DFT results

TASK run on ordered InAs0.5Sb0.5 (100) (P4/nmm, #129), 8.5 Å thick film (remark: doubtful) finished: near-Fermi-level density of states (DOS, window half-width ≈ 0.2 eV) = 0.320 states/eV per atom